Computed values

compound & space group & functional & result \\
\hline
SrCaAg2 & Pmma & DFT (r2SCAN) & elastic modulus c44 15.3 GPa; elastic modulus c55 20.4 GPa; elastic modulus c66 19.6 GPa \\
CoPt4 & I4/m & DFT (r2SCAN) & elastic modulus c11 355 GPa; elastic modulus c12 180 GPa; elastic modulus c13 198 GPa; elastic modulus c33 320 GPa; elastic modulus c44 115 GPa; elastic modulus c66 88.5 GPa \\
Zn2MoO4(SeO3) & P2_1 & DFT (r2SCAN) & elastic modulus c44 27.1 GPa; elastic modulus c55 18.8 GPa; elastic modulus c66 27.3 GPa; elastic modulus c15 1.1 GPa; elastic modulus c25 3.2 GPa; elastic modulus c35 9.2 GPa \\
Ti3Al & Pmmn & DFT (r2SCAN) & elastic modulus c11 236 GPa; elastic modulus c12 61.6 GPa; elastic modulus c13 67.4 GPa; elastic modulus c22 209 GPa; elastic modulus c23 58.9 GPa; elastic modulus c33 165 GPa \\
V5Ga3 & I-4m2 & DFT (r2SCAN) & elastic modulus c11 212 GPa; elastic modulus c12 182 GPa; elastic modulus c13 126 GPa; elastic modulus c33 251 GPa; elastic modulus c44 84.2 GPa; elastic modulus c66 167 GPa \\
Rb2YBiSe4 & P2/m & r²SCAN+rVV10 & elastic modulus c46 12.3 GPa \\
MoPd & Pmma & DFT (r2SCAN) & elastic modulus c11 476 GPa; elastic modulus c12 141 GPa; elastic modulus c13 158 GPa; elastic modulus c22 444 GPa; elastic modulus c23 153 GPa; elastic modulus c33 402 GPa \\
rock-salt TbTe & - & r²SCAN+rVV10 & elastic modulus c11 185 GPa; elastic modulus c12 15.0 GPa; elastic modulus c44 8.7 GPa \\
PdTeO4 & P21/c & DFT (r2SCAN) & elastic modulus c46 -44.7 GPa \\
C6H12N2O8S3Zn & P21 & r²SCAN+rVV10 & elastic modulus c44 13.0 GPa; elastic modulus c55 8.5 GPa; elastic modulus c66 11.4 GPa; elastic modulus c15 -1.6 GPa; elastic modulus c25 1.0 GPa; elastic modulus c35 0.5 GPa \\
C28H34 & P-1 & r²SCAN+rVV10 & elastic modulus c11 13.5 GPa; elastic modulus c12 9.2 GPa; elastic modulus c13 11.2 GPa; elastic modulus c22 19.2 GPa; elastic modulus c23 13.4 GPa; elastic modulus c33 16.4 GPa \\
Sr5Co2N4 & P4/ncc & DFT (r2SCAN) & elastic modulus c11 90.4 GPa; elastic modulus c12 40.8 GPa; elastic modulus c13 38.2 GPa; elastic modulus c33 109 GPa; elastic modulus c44 26.7 GPa; elastic modulus c66 31.9 GPa \\